Calculated properties

Task: estimate the DFT (r2SCAN) result for CSe3V3 (#11).
Answer: maximum spin moment within an atomic sphere 1.22 μB

Task: estimate the r²SCAN+rVV10 result for K2Ag2PuTe4 (potassium silver plutonium telluride) (#12).
Answer: maximum spin moment within an atomic sphere 4.68 μB

Task: estimate the r²SCAN+rVV10 result for PtV2Te6 (platinum vanadium telluride) (#12).
Answer: maximum spin moment within an atomic sphere 1.79 μB

Q: What does DFT (r2SCAN) give for YSc2 intermetallic (#12)?
A: The maximum spin moment within an atomic sphere is 0.29 μB.

Task: estimate the r²SCAN+U+rVV10 result for CsTl2Mn3Cl9 (cesium thallium manganese chloride) (#166).
Answer: maximum spin moment within an atomic sphere 4.45 μB

Task: estimate the r²SCAN+U result for FeSiO3 (Pbca).
Answer: maximum spin moment within an atomic sphere 3.48 μB and stabilization energy of the best altermagnetic state over the best competing magnetic state -0.7 meV per magnetic atom

Task: estimate the r²SCAN+U result for BiCr(PO4)2 (P-3m1).
Answer: maximum spin moment within an atomic sphere 2.41 μB

Task: estimate the r²SCAN+U+rVV10 result for InCrBr6 (indium chromium bromide) (#5).
Answer: maximum spin moment within an atomic sphere 2.90 μB

Q: What does r²SCAN+rVV10 give for K4Y3NpSe8 (potassium yttrium neptunium selenide) (#166)?
A: The maximum spin moment within an atomic sphere is 3.73 μB.

Task: estimate the DFT (r2SCAN) result for Mg2VNi3Bi3 (Cc).
Answer: maximum spin moment within an atomic sphere 1.62 μB and stabilization energy of the best altermagnetic state over the best competing magnetic state -11 meV per magnetic atom

Task: estimate the r²SCAN+U result for Mg14MnFeO16 (Pmmm).
Answer: maximum spin moment within an atomic sphere 4.15 μB

Task: estimate the DFT (r2SCAN) result for CuLiO2Se2U2 (#115).
Answer: maximum spin moment within an atomic sphere 2.28 μB

Q: What does DFT (r2SCAN) give for NiPd5Zn4 intermetallic (#123)?
A: The maximum spin moment within an atomic sphere is 0.91 μB.

Q: What does DFT (r2SCAN) give for Li3PaZr2Se6 (lithium protactinium zirconium selenide) (#12)?
A: The maximum spin moment within an atomic sphere is 0.93 μB.

Task: estimate the r²SCAN+U result for Zn2CoF6 (zinc cobalt fluoride) (#146).
Answer: maximum spin moment within an atomic sphere 2.63 μB

Q: What does r²SCAN+U give for CdNi4O8 (cadmium nickel oxide) (#166)?
A: The maximum spin moment within an atomic sphere is 1.67 μB.

Q: What does DFT (r2SCAN) give for V3Rh3Pd2 (Pmmm)?
A: The maximum spin moment within an atomic sphere is 1.59 μB.

Task: estimate the DFT (r2SCAN) result for Sc8FeCo2 intermetallic (#12).
Answer: maximum spin moment within an atomic sphere 1.31 μB

Task: estimate the r²SCAN+U result for MgNi2O3 (magnesium nickel oxide) (#164).
Answer: maximum spin moment within an atomic sphere 1.68 μB

Q: What does r²SCAN+U give for Mg8V5O16 (magnesium vanadium oxide) (#1)?
A: The maximum spin moment within an atomic sphere is 1.50 μB.

Task: estimate the r²SCAN+U+rVV10 result for TlAg2MoBr8 (thallium silver molybdenum bromide) (#2).
Answer: maximum spin moment within an atomic sphere 2.30 μB

Task: estimate the DFT (r2SCAN) result for GdCo3B2 (gadolinium cobalt boride) (#191).
Answer: maximum spin moment within an atomic sphere 7.05 μB

Task: estimate the DFT (r2SCAN) result for ordered Sc2Mg0.5Zn0.5 (#123).
Answer: maximum spin moment within an atomic sphere 0.43 μB

Q: What does r²SCAN+U give for Na2Fe(SO4)2·2H2O (P21/c)?
A: The maximum spin moment within an atomic sphere is 3.50 μB and the stabilization energy of the best altermagnetic state over the best competing magnetic state is -2.1 meV per magnetic atom.

Q: What does DFT (r2SCAN) give for hexagonal FeGeNi?
A: The maximum spin moment within an atomic sphere is 2.79 μB and the stabilization energy of the best altermagnetic state over the best competing magnetic state is -386 meV per magnetic atom.

Task: estimate the DFT (r2SCAN) result for V2Pd2Pt intermetallic (#65).
Answer: maximum spin moment within an atomic sphere 1.24 μB

Task: estimate the DFT (r2SCAN) result for Sc2Co2Zn15 intermetallic (#166).
Answer: maximum spin moment within an atomic sphere 1.65 μB

Task: estimate the DFT (r2SCAN) result for Sc5Co2Ga intermetallic (#140).
Answer: maximum spin moment within an atomic sphere 0.90 μB and stabilization energy of the best altermagnetic state over the best competing magnetic state -9.5 meV per magnetic atom

Q: What does r²SCAN+U+rVV10 give for CdCl2-type manganese(II) chloride?
A: The maximum spin moment within an atomic sphere is 4.50 μB.

Task: estimate the DFT (r2SCAN) result for Cr2S2Se2Zn (#216).
Answer: maximum spin moment within an atomic sphere 2.77 μB and stabilization energy of the best altermagnetic state over the best competing magnetic state -37 meV per magnetic atom

Task: estimate the DFT (r2SCAN) result for MgCoSn (Pnma).
Answer: maximum spin moment within an atomic sphere 1.10 μB and stabilization energy of the best altermagnetic state over the best competing magnetic state -23 meV per magnetic atom

Task: estimate the r²SCAN+U+rVV10 result for Cs3NaMnCl6 (cesium sodium manganese chloride) (#167).
Answer: maximum spin moment within an atomic sphere 4.51 μB, avg. spin splitting (VBM − 1 eV to VBM) 0.001 eV, average spin splitting within 1 eV above the conduction band minimum 0.007 eV and stabilization energy of the best altermagnetic state over the best competing magnetic state 0.0 meV per magnetic atom